DFT results

## PbMn5Cl12 [C2/m, monoclinic]
r2SCAN+U+rVV10 results
hole effective mass parallel to the layers: 4.8 m_0
valence band DOS mass: 6.8 m_0
300 K effective density of valence-band states NV: 4.4e+20 cm^-3
VB1–VB2 splitting in the spin channel of the VBM: 0.00 eV
energy separation between the spin-up and spin-down valence-band maxima: 0.12 eV